Simulation summary

molybdenum(IV) selenide (P63/mmc), carriers: holes, per-atom: 0.1; DFT (r2SCAN); superconducting critical temperature Tc at a hole concentration of 0.1 per atom in r2SCAN 4.2 K; r2SCAN superconducting transition temperature from anisotropic theory with 0.1 holes per atom 5.6 K; EPC constant λ at a p-type doping level of 0.1 holes/atom (r2SCAN) 0.60; logarithmic average frequency of the Eliashberg function α²F(ω) from r2SCAN with 0.1 doped holes per atom 17.3 meV